We ran derived from a calculation of effective masses (r2SCAN on HSE06+D3's structure, without spin-orbit coupling) on Si$_3$H$_2$S (space group C2/m) and found that its mean hole mass within the layers in r2SCAN is 0.25 mₑ.